Simulation summary

AlS (I4/mmm) was studied in WC, where its unit cell volume (Z = 4) equals 137.3 Å³.
PbNiPt₂O₆ (Cmmm) was studied in DFT (LDA), where its unit cell volume (20 atoms) equals 232.9 Å³.
Within LAK, zinc-blende SiGe is found to have a unit cell volume of 177.2 Å³ and a number of formula units Z of 4.
Ba₂TaSnO₆ (Fm3̄m) was studied in DFT-HSE06, where its unit cell volume equals 596.5 Å³ and its number of atoms in the cell equals 40.
Within DFT-PBEsol, Ti₂Fe₂Co₂AlGa (P4̄m2) is found to have a unit cell volume of 94.21 Å³ and a number of atoms in the cell of 8.
Within DFT-PBEsol, PbLa₂ZrO₆ (P2₁/c) is found to have a unit cell volume (Z = 2) of 318.2 Å³.
Within MACE-MPA-0 (machine-learned potential), magnesium metasilicate (C2/m) is found to have a unit cell volume of 188.6 Å³ and a number of atoms in the cell of 20.
BAl₂P₂As (I4̄m2) was studied in DFT-r2SCAN, where its unit cell volume equals 217.0 Å³ and its number of formula units Z equals 2.
Within DFT-r2SCAN, Cs2Ge2O3 (I213) is found to have a unit cell volume of 638.7 Å³ and a number of atoms in the cell of 28.
Zr7Cr (Cmmm) was studied in MS1, where its unit cell volume equals 346.4 Å³, its number of atoms in the cell equals 16 and its volume per atom equals 21.65 Å³.
Within vdW-DF3-opt1, nitrogen (Immm) is found to have a unit cell volume of 78.71 Å³ and a number of atoms in the cell of 4.
Within r2SCAN+rVV10, SrHfZn3 (R-3m) is found to have a unit cell volume (hexagonal axes, 30 atoms) of 684.0 Å³.